Calculated properties

## Ga7AlS8 (space group P3m1), -0.5% uniaxial strain along [11-20]
LDA results
calculated direct gap Eg,dir: 1.614 eV

## Ge3 Li3 Pt1 (space group P4̄m2)
PBEsol results
modulus of rigidity: 33 GPa
tensile modulus: 86 GPa

## ordered Sn₀.₄Ge₀.₆Se (space group Immm), -3% biaxial strain in the (001) plane
PET-MAD-S 1.6 (machine-learned potential) results
V/N: 24 Å^3/atom

## Ba1 La1 Pd4 (space group F4̄3m)
r2SCAN results
ε′(633 nm): 5.4
optical dielectric constant (imaginary part, 633 nm): 18

## ZrSb2O6F2 (space group P-3m1)
r2SCAN+D3(BJ) results
ΔHf: -2.1 eV/atom

## Cd1 Hg1 N2 Ti4 (space group P6̄m2)
r2SCAN results
calculated Eg^SOC: 0.00 eV

## Cr1 N4 Nb2 Ti1 (space group R3m)
LDA results
magnetic moment: 0.2 Bohr magnetons per atom

## Co1 Rh5 (space group P4/mmm)
MS1 results
magnetic moment: 0.1 Bohr magnetons per atom

## Heusler Ni₂MnSi
r2SCAN results
Js: 1.10 T
spin polarization at the Fermi level: -23 %

## CsNaMoCl6 (space group P312)
r2SCAN+rVV10 results
V/N: 33 Å^3/atom

## Ca8 In1 Sn2 (space group C2/m)
r2SCAN results
magnetic moment: 0.1 Bohr magnetons per atom

## Cs1 In7 S9 (space group Pmmn)
r2SCAN+rVV10 results
V/N: 26 Å^3/atom

## Li2La3AmSb2O12 (space group P1)
HSE06 results
calculated E_gap: 3.4 eV

## As2 Se3 (space group P1̄), n-type conduction
r2SCAN with spin–orbit coupling results
S (300 K, doping 1e+18 cm⁻³): -518 μV/K
S (300 K, doping 1e+19 cm⁻³): -321 μV/K
S (300 K, doping 1e+20 cm⁻³): -140 μV/K
S (300 K, doping 1e+21 cm⁻³): -24 μV/K

## InNbO4 (space group Cmmm)
r2SCAN results
average volume of indium atoms by Bader partitioning: 11.3 Å3
average volume of niobium atoms by Bader partitioning: 9.1 Å3
average volume of oxygen atoms by Bader partitioning: 13.4 Å3

## Al3 W1 (space group C2/m)
r2SCAN results
V/N: 15 Å^3/atom

## Rb2NaTl3Cl6 (space group C2/m)
r2SCAN+rVV10 shifted to the HSE06 gap results
static refractive index n(0): 1.82
high-frequency dielectric constant: 3.32
index of refraction n for 589 nm light: 1.87
birefringence in the long-wavelength limit: 0.007
double refraction for 589 nm light: 0.008
V-number: 26

## chalcopyrite AgAlS₂
r2SCAN results
remark: signs depend on the cell's orientation
piezoelectric matrix element d14 (strain-charge form): 13.8 pC/N
piezoelectric matrix element d36 (strain-charge form): 5.1 pC/N

## Mo1 Nb2 Ta1 (space group P4/mmm)
r2SCAN results
remark: metallic, and in good metals electrons carry most of the heat
Pugh ratio (K/G): 4.42
longitudinal sound velocity: 4.90 km s⁻¹
transverse speed of sound: 2.04 km s⁻¹
average acoustic velocity: 2.31 km s⁻¹
θD: 266 K
minimum lattice thermal conductivity: 0.75 W m⁻¹ K⁻¹

## La1 Pd2 Rh3 (space group P6/mmm)
r2SCAN results
Vzz(La): 7.93 ×10²¹ V/m²
La quadrupolar asymmetry parameter ηQ: 0.00
size of the La NMR quadrupolar coupling CQ: 39.5 MHz
highest pure quadrupole resonance frequency of lanthanum: 8.46 MHz
Vzz(Rh): -1.68 ×10²¹ V/m²
Rh quadrupolar asymmetry parameter ηQ: 0.10

## Ge1 Sb1 V6 (space group Pm3̄)
r2SCAN results
interband part of Im ε(ω) at a photon energy of 3 eV: 20
interband part of Im ε(ω) at a photon energy of 5 eV: 8.1

## Al1 C2 Ta3 (space group P6₃/mmc), Co at infinite dilution
r2SCAN results
remark: it replaces Al
enthalpy of dissolution per solute atom at saturation: 1.84 eV
solute misfit volume: -0.3 Å³ per solute atom
μ_solute: 1.9 μ_B

## CaY2Mg3 (space group P4/mmm)
r2SCAN results
unscreened Drude plasma frequency ħω_p: 3.49 eV
minimum unscreened plasma energy over polarizations: 3.17 eV
lowest plasmon energy: 10.89 eV
−Re(ε)/Im(ε) at a wavelength of 633 nm: 0.27
solar absorptance of an opaque sample: 41 %
T_vis of a 10 nm film: 33 %

## Ag1 Sc1 Se2 (space group P3̄m1), arsenic dopant on a selenium site, in the growth that favours it most
r2SCAN with HSE06 band edges results
defect formation energy ΔHD,q (q = +2, EF = EV): 2.43 eV
defect formation energy ΔHD,q (q = +1, EF = EV): 1.90 eV
defect formation energy ΔHD,q (q = 0, EF = EV): 1.61 eV
defect formation energy ΔHD,q (q = -1, EF = EV): 1.82 eV